formula	space group	method	remark	result
Fe2Al3	I4/mmm	DFT (r2SCAN)	-	net magnetic moment 0.00 μB per formula unit
LiCrGe2O6	P21/c	PBE0	-	magnetic moment 3.0 μB per formula unit
Co5Pt13Sn2	P4/mmm, tetragonal	DFT (PBE)	-	net magnetic moment 0.00 μB/formula unit
LiRhSe2	P-3m1, trigonal	DFT (r2SCAN)	-	magnetic moment 0.00 μB/formula unit
AgMnF4	P2_1/c, monoclinic	r2SCAN+U	-	total spin moment 4.00 μB/formula unit
EuMg2Ge2	Fmmm, orthorhombic	BEEF-vdW	another spin order may be lower	total spin moment 7.12 μB per formula unit
KSn2N2	R-3m	r2SCAN+rVV10	-	magnetic moment per formula unit 0.00 μB
LaLuO3	R-3c, rhombohedral	hybrid DFT (HSE06)	-	total magnetic moment 0.00 μB/formula unit
La3Si3Sb	P4/mmm, tetragonal	DFT (r2SCAN)	-	total spin moment 0.00 μB per formula unit
NiFe	Pm-3m, cubic	DFT (PBE)	-	net magnetic moment 3.5 μB per formula unit
ThTiF8	Pm, monoclinic	r2SCAN+rVV10	-	total magnetic moment 0.00 μB per formula unit
ramsdellite TiO2	Pnma, orthorhombic	hybrid DFT (HSE06)	-	magnetic moment 0.00 μB/formula unit